When Cs<sub>7</sub>Sc<sub>15</sub>S<sub>24</sub> [P-31m, No. 162] is calculated with r2SCAN+rVV10, the average volume per atom is 24.4 A^3/atom. When GaSnIO<sub>6</sub> [P312, No. 149] is calculated with DFT (PBEsol), the average volume per atom is 13.4 A^3/atom. We ran r2SCAN+U+rVV10 on Fr2VCl6 [I4/mmm] and found that its average volume per atom is 30.2 A^3/atom. We ran r2SCAN meta-GGA on ZrSb4O12 [I4/mmm] and found that its average volume per atom is 12.8 A^3/atom. We ran r2SCAN+rVV10 on TiSnWO<sub>7</sub> [P2<sub>1</sub>, No. 4] and found that its average volume per atom is 11.6 A^3/atom. When Fe<sub>4</sub>Pd<sub>3</sub>Pt<sub>2</sub> [Imm2, No. 44] is calculated with MACE-MPA-0 (machine-learned potential), the average volume per atom is 14.3 A^3/atom. When Nb<sub>3</sub>Ru<sub>3</sub>Pd<sub>2</sub> [Pmmm, No. 47] is calculated with r2SCAN meta-GGA, the average volume per atom is 15.3 A^3/atom. We ran SCAN+rVV10 on MgAg<sub>2</sub>Al<sub>2</sub> [C2/m, No. 12] (at 4.5 GPa) and found that its average volume per atom is 16.3 A^3/atom.